Simulation summary

Ag2HgSiSe2Te2 (space group Pm) was studied in r2SCAN, where its relative energy vs. Fmm2 ordering equals 0.388 meV/atom.